1. wurtzite magnesia [P63mc, no. 186]: PW91 cell volume V 48.54 Å³, number of formula units Z 2
2. ZrSn2GeSi2N8 [Pm, no. 6]: PET-OMat-S (machine-learned potential) unit-cell volume (14 atoms) 197.2 Å³, volume per atom 14.09 Å³
3. Sn2C13Si [P3m1, no. 156]: PET-OMat-S (machine-learned potential) cell volume (Z = 1) 149.8 Å³, volume per atom 9.362 Å³
4. cubic hafnium dioxide: r²SCAN volume of the unit cell (12 atoms) 129.5 Å³, volume per atom 10.79 Å³
5. Cu2HgPbS4 [I-42m, no. 121]: vdW-DF-C09 cell volume V 356.0 Å³, number of formula units Z 2
6. BaCaHf2O6 [I-42m, no. 121]: r2SCAN+D3(BJ)-ATM volume of the unit cell 272.8 Å³, number of formula units Z 2, volume per atom 13.64 Å³
7. BaCaTiZrO6 [F-43m, no. 216]: r²SCAN cell volume 529.2 Å³, number of formula units Z 4, volume per atom 13.23 Å³
8. ordered Ir2Si0.75Ge0.25 [Pm, no. 6]: HSE06 cell volume V (12 atoms) 161.8 Å³
9. Sb2SeBr [R-3m, no. 166]: r2SCAN+D4 unit cell volume (hexagonal axes, 24 atoms) 759.1 Å³, volume per atom 31.63 Å³
10. BaCdBiF [P4/nmm]: GGA-PBE unit-cell volume 222.1 Å³, number of atoms in the cell 8, volume per atom 27.77 Å³
11. Nb10MnRe [I4/mmm, no. 139]: r²SCAN unit-cell volume 410.0 Å³, number of atoms in the cell 24
12. Hg2SnSiAs4 [I-42m, no. 121]: GGA-PBEsol cell volume V 415.6 Å³, number of formula units Z 2